First-principles data

## Mn4InC2As (space group P-6m2)
r²SCAN results
EFG Vzz (As): -9.75 ×10²¹ V/m²
EFG asymmetry parameter η at the As site: 0.00
As NQCC (absolute value): 73.3 MHz
frequency of the uppermost As NQR line: 36.7 MHz

## CrCo2Ni6 (space group Fmmm)
r²SCAN results
EFG Vzz (Cr): 0.46 ×10²¹ V/m²
EFG asymmetry parameter η at the Cr site: 0.83
Cr NQCC (absolute value): 1.67 MHz
frequency of the uppermost Cr NQR line: 0.926 MHz
EFG Vzz (Co): -1.77 ×10²¹ V/m²
EFG asymmetry parameter η at the Co site: 0.25

## SrCu2Zn (space group R3m)
r²SCAN results
EFG Vzz (Sr): -6.27 ×10²¹ V/m²
EFG asymmetry parameter η at the Sr site: 0.00
Sr NQCC (absolute value): 46.2 MHz
frequency of the uppermost Sr NQR line: 7.70 MHz
EFG Vzz (Zn): 8.25 ×10²¹ V/m²
EFG asymmetry parameter η at the Zn site: 0.00

## MnIrPt6 (space group C2/m)
r²SCAN results
EFG Vzz (Mn): -0.11 ×10²¹ V/m²
Mn NQCC (absolute value): 0.877 MHz
frequency of the uppermost Mn NQR line: 0.254 MHz

## CaPb2SnCl8 (space group P2/m)
r²SCAN+rVV10 results
EFG Vzz (Sn): 3.23 ×10²¹ V/m²
EFG asymmetry parameter η at the Sn site: 0.31

## SmAgAs2 (space group Pnma)
r²SCAN results
EFG Vzz (Ag): 0.13 ×10²¹ V/m²
EFG asymmetry parameter η at the Ag site: 0.42

## Na2ZnCl2F2 (space group C2/m)
r²SCAN results
EFG Vzz (F): 7.22 ×10²¹ V/m²
EFG asymmetry parameter η at the F site: 0.01

## La2Pd3AlGe4 (space group P-4m2)
r²SCAN results
EFG Vzz (La): 5.95 ×10²¹ V/m²
EFG asymmetry parameter η at the La site: 0.30
La NQCC (absolute value): 29.6 MHz
frequency of the uppermost La NQR line: 6.30 MHz
EFG Vzz (Al): -1.34 ×10²¹ V/m²
EFG asymmetry parameter η at the Al site: 0.00

## Sc4IrGa12 (space group Im-3m)
r²SCAN results
EFG Vzz (Sc): 2.11 ×10²¹ V/m²
EFG asymmetry parameter η at the Sc site: 0.00
Sc NQCC (absolute value): 11.2 MHz
frequency of the uppermost Sc NQR line: 2.40 MHz
EFG Vzz (Ir): 0.00 ×10²¹ V/m²

## VRh6Sn (space group P4/mmm)
r²SCAN results
EFG Vzz (V): 0.02 ×10²¹ V/m²
EFG Vzz (Sn): 3.49 ×10²¹ V/m²
EFG asymmetry parameter η at the Sn site: 0.00

## TiRhZn2 (space group Pmmn)
r²SCAN results
EFG Vzz (Ti): 3.70 ×10²¹ V/m²
EFG asymmetry parameter η at the Ti site: 0.13
Ti NQCC (absolute value): 22.1 MHz
frequency of the uppermost Ti NQR line: 4.73 MHz
EFG Vzz (Rh): 3.20 ×10²¹ V/m²
EFG asymmetry parameter η at the Rh site: 0.53

## Y3ZnC (space group Pnma)
r²SCAN results
EFG Vzz (Zn): -2.53 ×10²¹ V/m²
EFG asymmetry parameter η at the Zn site: 0.10
Zn NQCC (absolute value): 7.47 MHz
frequency of the uppermost Zn NQR line: 2.24 MHz
EFG Vzz (C): 0.31 ×10²¹ V/m²
EFG asymmetry parameter η at the C site: 0.42

## CuNiF2 (space group R-3m)
r²SCAN+U+rVV10 results
EFG Vzz (Cu): -2.60 ×10²¹ V/m²
EFG asymmetry parameter η at the Cu site: 0.00
Cu NQCC (absolute value): 13.8 MHz
frequency of the uppermost Cu NQR line: 6.91 MHz
EFG Vzz (Ni): 0.29 ×10²¹ V/m²
EFG asymmetry parameter η at the Ni site: 0.00

## LaAu9Zn3 (space group C2/m)
r²SCAN results
EFG Vzz (La): -1.43 ×10²¹ V/m²
La NQCC (absolute value): 7.12 MHz
frequency of the uppermost La NQR line: 1.49 MHz

## HfFe4B4 (space group P42/nmc)
r²SCAN results
EFG Vzz (B): -0.67 ×10²¹ V/m²
EFG asymmetry parameter η at the B site: 0.54
B NQCC (absolute value): 0.660 MHz
frequency of the uppermost B NQR line: 0.346 MHz

## NbAl (space group P4/mmm)
r²SCAN results
EFG Vzz (Nb): 5.74 ×10²¹ V/m²
EFG asymmetry parameter η at the Nb site: 0.00
Nb NQCC (absolute value): 44.4 MHz
frequency of the uppermost Nb NQR line: 7.40 MHz
EFG Vzz (Al): -2.65 ×10²¹ V/m²
EFG asymmetry parameter η at the Al site: 0.00